{"compound": "amorphous Si86Mg14 oxynitride with 6% N", "method": "HSE06", "remark": "a learned potential made the glass", "calculated gap with tail states [eV]": 5.362}
{"compound": "V₃NiSb₅", "space_group": "Cmc2₁, #36", "method": "r2SCAN+rVV10", "net magnetic moment [μB/atom]": 0.00}
{"compound": "PbSe", "space_group": "R-3m, #166", "method": "HSE06", "calculated band gap [eV]": 0.28, "experimental value": "PbSe (cubic, Fm-3m): band gap = 0.28 eV (direct)"}
{"compound": "MgAl2Si2", "space_group": "P-3m1", "system": "spin-orbit: if heavy", "method": "r2SCAN with the coupling to phonons", "Sommerfeld coefficient γ in r2SCAN, with any correction for spin-orbit coupling [mJ/(mol K²)]": 1.93}
{"compound": "Zr₁₂InSn₃", "space_group": "P4/mmm, #123", "method": "r²SCAN", "width of hyperbolic range [eV]": 0.00, "mean interband ε2 from 800 to 2500 nm": 47}
{"compound": "Na2ZnInF8", "space_group": "P2/m", "method": "r²SCAN", "field gradient Vzz (Na) [×10²¹ V/m²]": -0.30, "field gradient's asymmetry (Na)": 0.20, "quadrupole coupling size (Na) [MHz]": 0.764, "highest NQR line (Na) [MHz]": 0.385, "field gradient Vzz (Zn) [×10²¹ V/m²]": 7.94, "field gradient's asymmetry (Zn)": 0.05}
{"compound": "La6Rh3Cu", "space_group": "P21/m", "method": "r²SCAN", "volume [Å³/atom]": 29.4}
{"compound": "Th₂Cu₃Ag(10-11) slab", "space_group": "P6/mmm, #191", "method": "r²SCAN", "work function [eV]": 3.38}
{"compound": "MnNiPdAu", "space_group": "I-4m2, #119", "method": "r²SCAN", "log moment slope with log volume": 0.53, "hydrostatic bulk modulus [GPa]": 157}
{"compound": "CaMoSbO₆", "space_group": "C2/c, #15", "method": "HSE06", "electronic permittivity": 4.03, "refractive index": 2.01, "birefringence": 0.415, "reflectance below the gap": 0.112, "electronic polarisability [Å³ per formula unit]": 14.4}
{"compound": "Li₂ScIrO₆", "space_group": "P2₁/c, #14", "method": "r²SCAN", "resistivity times mean free path along worst axis [×10⁻¹⁶ Ω m²]": 140}
{"compound": "SrGeF₆", "space_group": "R-3, #148", "method": "HSEsol+SOC", "lowest optical phonon at the zone centre (negative if imaginary) [cm⁻¹]": 48.13}
{"compound": "MgSnO3", "space_group": "P21/m", "system": "-2.4% uniaxial strain along [010], other dimensions held", "method": "HSE06", "calculated band gap [eV]": 4.36, "experimental value": "MgSnO3 (phase not stated): optical gap = 3.38 eV (film, direct allowed, spray-deposited from 1:1 Mg:Sn solution, annealed at 500 C, Tauc plot)"}
{"compound": "Si₁₁C", "space_group": "P-4m2, #115", "system": "neutral Cu interstitial defect (Cuᵢ), Si-rich limit, 48-atom supercell", "method": "rev-vdW-DF2", "remark": "doubtful: it includes the strain energy of another functional's geometry", "formation energy [eV]": 1.62}
{"compound": "LaScS₃", "space_group": "Pnma, #62", "method": "Boltzmann equation in r2SCAN", "share of the lattice thermal conductivity that is tunnelling between modes at 300 K by the Boltzmann equation in r2SCAN [%]": 11.80, "ratio of the best direction's lattice thermal conductivity to the worst's at 300 K by the Boltzmann equation in r2SCAN": 1.28, "lattice thermal conductivity in r2SCAN at 300 K in the worst direction [W/(m K)]": 2.09, "mean width of the phonons, as a share of their frequency, at 300 K by the Boltzmann equation in r2SCAN [%]": 2.11, "mean lattice thermal conductivity at 300 K by the Boltzmann equation in r2SCAN [W/(m K)]": 2.41}
{"compound": "Ra₂ScO₃F", "space_group": "I4mm, #107", "system": "600 K", "method": "r²SCAN", "lattice thermal conductivity within one 100 nm grain (a) [W/(m K)]": 2.1, "lattice thermal conductivity within one 100 nm grain (b) [W/(m K)]": 2.1, "lattice thermal conductivity within one 100 nm grain (c) [W/(m K)]": 0.96}